DFT results

Task: estimate the r²SCAN+rVV10 result for Ca₄SbNTe (space group Cmcm, no. 63) (at T = 600 K).
Answer: lattice thermal conductivity along the a axis 2.4 W/(m K), lattice thermal conductivity κl in the b direction 1.3 W/(m K) and LTC along the c-axis 2.4 W/(m K)

Task: estimate the r²SCAN result for BaCaSi (space group Pnma, no. 62) (at T = 300 K).
Answer: lattice thermal conductivity (kL) 2.0 W/(m K), isotope-pure lattice thermal conductivity (LTC) 2.0 W/(m K), phonon thermal conductivity κph in grains of size 100 nm 1.3 W/(m K), phonon thermal diffusivity Dph 1.7 mm²/s, constant-volume volumetric heat capacity ρc_v 1.20 MJ/(m³ K) and heat-capacity-weighted anharmonic phonon linewidth as a percentage of frequency 2.0